Simulation summary

- amorphous Si0.3333O0.6667, Mg_Si defect, averaged over sites: hybrid DFT (HSE06) (remark: this method missed its lab check; a learned potential made the glass; HSE06 spreads holes too much in silica) vertical level above valence band (charge -1 to 0) 1.08 eV, vertical level below conduction band (charge -1 to 0) 6.41 eV, vertical level above valence band (charge -1 to -2) 5.84 eV, vertical level below conduction band (charge -1 to -2) 1.65 eV, vertical level above valence band (charge -2 to -1) 2.43 eV, vertical level below conduction band (charge -2 to -1) 5.06 eV
- amorphous Si2N2O, H on O's site, mean over sites: hybrid DFT (HSE06) (remark: this method missed its lab check in oxides; a learned potential made the glass; only 2 of 6 sites gave a value) vertical level above valence band (charge +1 to 0) 4.06 eV, vertical level below conduction band (charge +1 to 0) 0.86 eV